Calculated properties

| Crystal | Space group | Case | Theory | Result |
|---|---|---|---|---|
| B2CoCrO6 | R-3 | 300 K | r²SCAN+U | frequency below which phonons contribute 50% of κL 146 cm-1; frequency below which phonons contribute 90% of κL 302 cm-1 |
| MgSbAsO6 | P-31c | at 300 K | DFT-r2SCAN | frequency below which phonons contribute 50% of κL 93 cm-1; frequency below which phonons contribute 90% of κL 220 cm-1 |
| BiO2Y2 | I4/mmm | 600 K | DFT-r2SCAN | frequency below which phonons contribute 50% of κL 161 cm-1; frequency below which phonons contribute 90% of κL 492 cm-1 |
| yttrium aluminium monoclinic (Al2O9Y4) | - | 300 K | DFT-r2SCAN | frequency below which phonons contribute 50% of κL 47 cm-1; frequency below which phonons contribute 90% of κL 136 cm-1 |
| CaFeGaO4 | Cmcm | 600 K | r²SCAN+U | frequency below which phonons contribute 50% of κL 89 cm-1; frequency below which phonons contribute 90% of κL 236 cm-1 |
| Ba3CaSe4 | Cmmm | at 300 K | r²SCAN+rVV10 | frequency below which phonons contribute 50% of κL 38 cm-1; frequency below which phonons contribute 90% of κL 84 cm-1 |
| BaNaO9P3 | P212121 | 600 K | DFT-r2SCAN | frequency below which phonons contribute 50% of κL 36 cm-1 |
| AgGaTe2 | P-4m2 | 300 K | r²SCAN+rVV10 | frequency below which phonons contribute 50% of κL 34 cm-1; frequency below which phonons contribute 90% of κL 77 cm-1 |
| Cr5MgS8 | I-4m2 | 300 K | DFT-r2SCAN | frequency below which phonons contribute 50% of κL 59 cm-1; frequency below which phonons contribute 90% of κL 148 cm-1 |
| Cr2MnS4 | C2/m | 600 K | DFT-r2SCAN | frequency below which phonons contribute 50% of κL 77 cm-1; frequency below which phonons contribute 90% of κL 189 cm-1 |
| CaH6IrNa | F-43m | 300 K | DFT-r2SCAN | frequency below which phonons contribute 50% of κL 62 cm-1; frequency below which phonons contribute 90% of κL 151 cm-1 |
| ordered Ba0.25Ca0.75Te | P63/mmc | 600 K | r²SCAN+rVV10 | frequency below which phonons contribute 50% of κL 48 cm-1; frequency below which phonons contribute 90% of κL 91 cm-1 |